compound  space group  case  theory  result
La2Bi2O7  P21  -  r2SCAN shifted to the HSE06 gap  index of refraction for b-polarized light (589 nm) 2.15; refractive index at 589 nm nearly normal to the ab plane 2.30; principal refractive index at 589 nm (3° from a) 2.32
PbCuAsS₃  Pmn2₁  -  r2SCAN+rVV10  magnetic moment per atom 0.0 μB per atom
FeInTeO₆  P4̄2₁m  -  HSE06 hybrid DFT  average altermagnetic spin splitting (HSE06) 0.074 eV
PbRuTeO₆  P312  -  DFT (PBEsol)  VRH shear modulus G 44.42 GPa; isotropic Young's modulus in the Voigt–Reuss–Hill (VRH) scheme 116.1 GPa; stiffness matrix element C11 220.5 GPa; stiffness matrix element C12 114.8 GPa; stiffness matrix element C13 59.89 GPa; stiffness matrix element C33 98.73 GPa
S₄Br₂O₁₅  P1  -  r2SCAN+rVV10  avg. Bader vol. (S) 4.0 Å3; avg. Bader vol. (Br) 19.0 Å3; avg. Bader vol. (O) 15.5 Å3
Sc₄SiN₃  P6₃/mmc  -  r2SCAN meta-GGA  energy width ΔE of the hyperbolic window 0.00 eV; mean imaginary dielectric constant ε₂ due to interband transitions at wavelengths of 800 to 2500 nm 24
Sr2Pt4SbAs3  P-4m2  -  r2SCAN meta-GGA  ρ 10.4 g/cm3
Hg₂SnGeAs₄  I4̄  119Sn Mössbauer resonance  r2SCAN+rVV10  isomeric shift of Sn referred to CaSnO₃ or SnO₂ 1.88 mm/s; Sn quadrupole splitting 0.04 mm/s; EFG asymmetry parameter η at the Sn site 0.00